According to r2SCAN+rVV10, Au3SeTe4Y8 (R-3m) has a spectral reflectance R(λ) at 450 nm of 28 %, a spectral reflectance R(λ) at 550 nm of 29 %, a spectral reflectance R(λ) at 633 nm of 25 % and a spectral reflectance R(λ) at 650 nm of 25 %. At the r²SCAN level, La3MgIn12 (P4/mmm) shows a spectral reflectance R(λ) at 450 nm of 73 %, a spectral reflectance R(λ) at 550 nm of 75 %, a spectral reflectance R(λ) at 633 nm of 76 % and a spectral reflectance R(λ) at 650 nm of 76 %. At the r²SCAN level, CrMn2NSn (P4/mmm) shows a spectral reflectance R(λ) at 450 nm of 47 %, a spectral reflectance R(λ) at 550 nm of 52 %, a spectral reflectance R(λ) at 633 nm of 54 % and a spectral reflectance R(λ) at 650 nm of 54 %. According to r²SCAN, Ca4PdSr (Immm) has a spectral reflectance R(λ) at 450 nm of 54 %, a spectral reflectance R(λ) at 550 nm of 67 %, a spectral reflectance R(λ) at 633 nm of 73 % and a spectral reflectance R(λ) at 650 nm of 75 %.